[r²SCAN+rVV10] rubidium yttrium plutonium selenide Rb3Y2PuSe6 (C2/m): net magnetic moment μ = 0.42 Bohr magnetons per atom
[r2SCAN] Cr-Fe-Ir compound CrFeIr6 (P4/mmm): net magnetic moment μ = 0.28 Bohr magnetons per atom
[optB88-vdW] gadolinium silicide Gd5Si3 (P63/mcm): net magnetic moment μ = 4.60 Bohr magnetons per atom
[HSE06] manganese boride Mn5B2 (C2/c), +3% axial strain along [010] at fixed cross-section (remark: doubtful: the result may owe much to the strain of another method's geometry): net magnetic moment μ = 2.17 Bohr magnetons per atom
[r²SCAN+rVV10] Sr-Ni-Ir compound Sr6NiIr (C2/m): net magnetic moment μ = 0.01 Bohr magnetons per atom
[r²SCAN+U] NiFe3V2P6O24 (P1): net magnetic moment μ = 0.00 Bohr magnetons per atom
[r2SCAN] NaAgMnTe2 (Cm), at 1.5 GPa: net magnetic moment μ = 0.00 Bohr magnetons per atom
[PBEsol] Ir-Co compound Ir4Co (R-3m): net magnetic moment μ = 0.33 Bohr magnetons per atom
[r2SCAN] platinum cobalt silicide PtCoSi (F-43m), at the lattice parameters of PtPdSi: net magnetic moment μ = 0.14 Bohr magnetons per atom
[r2SCAN] HfSc7O4N4 (P4/mmm): net magnetic moment μ = 0.00 Bohr magnetons per atom
[PBEsol] Dy-Ag-Ga compound DyAg3Ga2 (P6/mmm): net magnetic moment μ = 0.79 Bohr magnetons per atom
[r²SCAN+U] ScV2O6 (Cm): net magnetic moment μ = 0.11 Bohr magnetons per atom